Calculations on NaCo4S4 (I4/m) with DFT (PBE) yield a ρ_calc of 4.58 g/cc, a ΔE vs. competing phases of 84 meV/atom, a cohesive energy per atom of 4.21 eV/atom and a DOS(E_F) of 0.72 per eV per atom. With r2SCAN meta-GGA, we obtain for MgCl2 (P42/mnm) a ρ_calc of 2.41 g/cc, a ΔE vs. competing phases of 26 meV/atom and a cohesive energy per atom of 3.57 eV/atom. In the lab, MgCl2 (R-3m) shows a cohesive energy of 3.54 eV per atom (heats of formation). In the lab, MgCl2 (hexagonal, R-3m) shows a density of 2320 kg/m³ (298 K). With r2SCAN+rVV10, we obtain for tetragonal ordered CuI0.5Cl0.5 (P-4m2) a ρ_calc of 5.30 g/cc and a cohesive energy per atom of 3.11 eV/atom. Calculations on AgNiCl4 (P2/m) with r2SCAN+U yield a ρ_calc of 3.73 g/cc and a ΔE vs. competing phases of 36 meV/atom.